Calculated properties

According to r²SCAN+U, CeTm₂O₄ [C2/m] (remark: 4f levels left out) has a calculated band gap of 1.03 eV.